formula  symmetry  system  method  remark  surface energy σ [J m-2]
(310) Cu₈As surface  I4/mmm  -  DFT (r2SCAN)  -  1.28
Pb2Si2O7  C2  (010) surface  DFT (r2SCAN)  may be polar  0.76
(001) SrLaAuSi₃ surface  Fmmm  -  DFT (r2SCAN)  -  1.15
Ti2CuH2  I4/mmm  (100) surface, 9.3 Å film  DFT (PBEsol)  -  2.02
(101̄4) Ti₂W₁₀Re₃Mn surface  R3̄m  -  DFT (r2SCAN)  -  3.49
(112̄0) NiAs-type ScTe surface  -  6.1 Å film  DFT (PBEsol)  -  0.87
Zr4GaPN2  P-6m2  (11-20) surface, 5.0 Å film  DFT-LDA  doubtful: it includes the strain energy of another functional's geometry  2.09
(010) Ti₂FeSi₂ surface  C2/m  outermost layer Ti₂FeSi₂, subsurface Ti₂FeSi₂  DFT (r2SCAN)  -  2.39
FeGa3  P42/mnm  (111) surface, ending in half a plane of Ga over Ga  DFT (r2SCAN)  -  1.41
HfZr3  P63/mmc  (30-31) surface  DFT (r2SCAN)  -  1.83
BaCaZn2Ge2  P-3m1  (10-11) surface, ending in half a plane of Ca over Zn  DFT (r2SCAN)  -  0.85
(100) Ta₅Mo surface  C2/m  14.7 Å film  DFT (PBEsol)  -  2.85